First-principles data

Q: What does r2SCAN+rVV10 with HSE06 band edges give for Ba on Au's site in K3Au3Sb2 [R-3m] (in the growth that favours it most) (remark: further charges may be stable)?
A: The defect formation enthalpy with the Fermi energy at midgap is 2.14 eV.

Q: What does DFT (PBEsol) give for orthorhombic Ca2Pd2In [Immm, orthorhombic]?
A: The atomic volume is 22.3 Å3/atom.

Q: What does r2SCAN+rVV10 with HSE06 band edges give for a H interstitial defect in monoclinic Cu2MgSiTe3S [Cm, monoclinic] (Δμ at the growth limit of lowest defect ΔH_f)?
A: The formation energy (charge +1, Fermi level at VBM) is 1.17 eV and the formation energy (charge -1, Fermi level at VBM) is 2.09 eV.

Task: estimate the r2SCAN meta-GGA result for orthorhombic WAlGe [Fdd2, orthorhombic].
Answer: ε_2^inter(0.5 eV) 4.9, ε_2^inter(0.75 eV) 4.0, ε_2^inter(1 eV) 4.2, ε_2^inter(1.25 eV) 6.1, ε_2^inter(1.5 eV) 9.3 and ε_2^inter(2 eV) 20

Q: What does r2SCAN meta-GGA give for trigonal Y6MnSn2S14 [P3, trigonal] (at T = 600 K)?
A: The median mean free path of heat carriers is 9.8 nm, the κ-weighted median phonon speed is 2.4 km/s and the median relaxation time τ of the heat carriers is 4.2 ps.

Q: What does DFT (PBEsol) give for the tetragonal Pd2CuAl(100) surface [I4/mmm, tetragonal] (12.0 Å thick layer)?
A: The γ_surf is 1.84 J m⁻².

Task: estimate the mTASK result for tetragonal SrCaMg2Cu4 [P4/mmm, tetragonal].
Answer: calculated bandgap 0.00 eV

Q: What does r2SCAN+rVV10 give for an excess electron self-trapped as a small polaron in orthorhombic KCu2NbSe4 [Ama2, orthorhombic] (remark: no self-trapped carrier was found)?
A: The stabilisation energy of the self-trapped state is 0.00 eV.

Task: estimate the r2SCAN meta-GGA result for Sr2Y3Sn4 [P21/c].
Answer: enthalpy of formation -0.87 eV per atom

Q: What does r2SCAN+rVV10 with HSE06 band edges give for P42/m La2Pd2O5(100) on P63/mmc WSe2(0001)?
A: The E_v(La2Pd2O5) - E_v(WSe2) is -0.480 eV and the E_c(La2Pd2O5) - E_c(WSe2) is 0.965 eV.

Q: What does r2SCAN with HSE06 band edges give for Eu replacing Li in rhombohedral Li4Ta3NbO12 [R3, rhombohedral] (3a (0, 0, 0)) (remark: further charges may be stable)?
A: The ε(+2/+3) − E_v is 0.75 eV, the E_c − ε(+2/+3) is 4.43 eV, the ε(+1/+2) − E_v is 3.34 eV and the E_c − ε(+1/+2) is 1.85 eV.

Task: estimate the r2SCAN meta-GGA result for Cr7Ge [I4/mmm].
Answer: atomic volume 13.0 Å3/atom

Q: What does r2SCAN meta-GGA give for hexagonal Fe2Ni7 [P-62m, hexagonal]?
A: The mean imaginary dielectric constant ε₂ due to interband transitions at wavelengths of 800 to 2500 nm is 41.

Q: What does r2SCAN meta-GGA give for monoclinic NbAu5 [P2/m, monoclinic]?
A: The a-axis length is 4.397 Å, the length of lattice vector b is 4.006 Å, the c-axis length is 6.398 Å, the volumetric mass density is 16.91 g/cm^3, the average distance from each atom to its closest neighbor is 2.807 Å and the mean separation ⟨d⟩ between niobium and its 12 closest neighbors is 2.910 Å.

Q: What does r2SCAN meta-GGA give for triclinic Nd2Cu(SO4)2(TeO3)2 [P-1, triclinic]?
A: The elastic constant C11 is 114 GPa, the elastic constant C12 is 23.0 GPa, the elastic constant C13 is 40.1 GPa, the elastic constant C22 is 96.5 GPa, the elastic constant C23 is 37.7 GPa and the elastic constant C33 is 80.7 GPa.

Task: estimate the HSE06 hybrid DFT result for Ca3CrN4 [Pmn21].
Answer: calculated bandgap 2.87 eV

Q: What does DFT-LDA give for Ac2Pd6Si [Pmmn]?
A: The calculated bandgap is 0.00 eV.

Q: What does r2SCAN+rVV10 give for Sr2OBr2 [Ibam]?
A: The atomic volume is 26.9 Å3/atom.

Q: What does DFT-LDA give for tetragonal PtNi2Al [I-4m2, tetragonal]?
A: The electronic DOS in a window of about ±0.2 eV centered on the Fermi energy is 1.186 states/eV per atom, the average Fermi velocity is 2.178 10⁵ m/s and the max. atomic spin moment m_s is 0.000 Bohr magnetons.

Q: What does r2SCAN meta-GGA give for monoclinic CsCuRuF6 [C2/c, monoclinic]?
A: The V_zz at the Cs nucleus is -4.53 ×10²¹ V/m², the η_Q(Cs) is 0.44, the unsigned quadrupole coupling constant (QCC) of Cs is 0.376 MHz, the highest-frequency Cs NQR line is 0.079 MHz, the V_zz at the Cu nucleus is 19.6 ×10²¹ V/m² and the η_Q(Cu) is 0.86.

Task: estimate the r2SCAN+D3(BJ) result for a nanosheet of monoclinic ZrPt2S2Se4 [Cm, monoclinic] (4 monolayers) (remark: doubtful).
Answer: surface ionization energy 5.82 eV

Task: estimate the r2SCAN+rVV10 with HSE06 band edges result for a hafnium nitride (100)/HoNiSb (100) Schottky contact (remark: this method failed a lab check: a barrier's change between two metals on one substrate; 4f levels left out).
Answer: E_c − E_F at the interface -0.0187 eV and E_F − E_v at the interface 0.433 eV

Task: estimate the r2SCAN meta-GGA result for monoclinic HfZrCoSi2 [C2/m, monoclinic].
Answer: incompressibility 167 GPa

Task: estimate the HSE06 hybrid DFT result for orthorhombic manganese metastannate [Pnma, orthorhombic].
Answer: max abs(m) in Mn atomic spheres 4.21 Bohr magnetons